DFT results

Within DFT-r2SCAN, LaAu11Zn (space group C2/m) is found to have a total magnetic moment per formula unit of 0.00 μB.
Within DFT-r2SCAN, La$_{5}$CuTi$_{2}$O$_{7}$S$_{5}$ (space group Pmm2) (remark: the magnetic order is undecided) is found to have a magnetic moment of 0.35 μB per formula unit.
Ba$_{2}$InOsO$_{6}$ (space group Fm$\bar{3}$m) was studied in DFT-r2SCAN, where its total spin moment equals 0.00 μB/formula unit.
Within DFT (LDA), MnCoZrSi$_{2}$ (space group I$\bar{4}$m2) is found to have a total magnetic moment of 0.00 μB per formula unit.